Simulation summary

crystal & space group & system & measured & method & remark & result \\
\hline
trigonal ordered Sn$_{0.25}$Ge$_{0.25}$Si$_{0.5}$O$_2$ & P3 & - & - & PBEsol & doubtful & hole effective mass m$_h$* harmonically averaged over directions 3.364 mₑ \\
tetragonal Li$_4$AsH & I4$_1$/a & - & - & PBE & - & hole effective mass m$_h$* harmonically averaged over directions 0.950 mₑ \\
cubic Na$_2$Cd$_3$Te$_4$ & P$\bar{4}$3m & - & - & PBE+D3(BJ) & - & hole effective mass m$_h$* harmonically averaged over directions 0.271 mₑ \\
zinc-blende CdTe & F$\bar{4}$3m & biaxially strained by +1.5% in the (001) plane & unstrained CdTe (zincblende, F-43m): hole mass 0.66 m_e & PBE+D3(BJ) & - & hole effective mass m$_h$* harmonically averaged over directions 0.148 mₑ \\
tetragonal HgGa$_2$Se$_4$ & I$\bar{4}$ & lattice fixed to that of HgGa$_2$S$_4$ & - & r²SCAN+D3(BJ) & - & hole effective mass m$_h$* harmonically averaged over directions 0.251 mₑ \\
hexagonal YCl$_3$ & P6$_3$/m & under an applied pressure of 1 GPa & - & PBEsol & doubtful & hole effective mass m$_h$* harmonically averaged over directions 1.112 mₑ \\
ZnSn2GeO4 & Cm & at 4 GPa & - & rev-vdW-DF2 & - & hole effective mass m$_h$* harmonically averaged over directions 2.007 mₑ \\
vacancy-ordered double perovskite Cs$_2$SnCl$_6$ & - & biaxially strained by +0.5% in the (001) plane & - & LDA & doubtful & hole effective mass m$_h$* harmonically averaged over directions 1.771 mₑ \\
rhombohedral NaN$_3$ & - & - & - & LDA+SOC & - & hole effective mass m$_h$* harmonically averaged over directions 2.440 mₑ \\
cubic BAs & F-43m & -2.4% biaxial strain in the (111) plane & - & PBEsol & - & hole effective mass m$_h$* harmonically averaged over directions 0.238 mₑ; energy relative to the unstrained structure 20.10 meV atom⁻¹; mean biaxial stress (tension positive) -9.949 GPa \\
rhombohedral CaSc$_2$ZrO$_6$ & R32 & - & - & vdW-DF-cx & - & hole effective mass m$_h$* harmonically averaged over directions 0.814 mₑ \\
hexagonal AlB$_7$N$_8$ & P$\bar{6}$m2 & under an applied pressure of 3 GPa & - & PBE+D3(BJ) & - & hole effective mass m$_h$* harmonically averaged over directions 1.348 mₑ \\